Task: estimate the DFT (r2SCAN) result for ordered K₂Au₂Sn₀.₅Ge₀.₅ [C2, monoclinic].
Answer: cell volume (20 atoms) 568.0 Å³